First-principles data

According to r2SCAN+D3(BJ), ordered AlP0.5Sb0.5 (P3m1) has a volume of the conventional unit cell of 97.45 Å³ and a number of atoms in the cell of 4. At the SevenNet-0 (machine-learned potential) level, BeAg2GeO4 (I-4) shows a volume of the conventional unit cell of 195.3 Å³ and a number of formula units Z of 2. According to r2SCAN+U, CoPdZrO6 (P2/c) has a volume of the conventional unit cell of 203.2 Å³ and a number of formula units Z of 2. According to GGA-PBEsol, W3Sn (Pm-3n) has a volume of the conventional unit cell of 132.1 Å³, a number of formula units Z of 2 and a volume per atom of 16.51 Å³. At the r²SCAN level, K2Sr2Ta3O10 (I4/mmm) shows a volume of the conventional unit cell (34 atoms) of 458.7 Å³ and a volume per atom of 13.49 Å³. At the MACE-MPA-0 (machine-learned potential) level, PdCuIn (P3m1) shows a volume of the conventional unit cell of 48.69 Å³ and a number of formula units Z of 1. According to r2SCANh, Li2Mg2Zr2Ir2Sn3 (P-3m1) has a volume of the conventional unit cell of 212.0 Å³ and a number of atoms in the cell of 11. According to PET-OMat-S (machine-learned potential), CaAuCd3 (I4mm) has a volume of the conventional unit cell (Z = 2) of 249.8 Å³.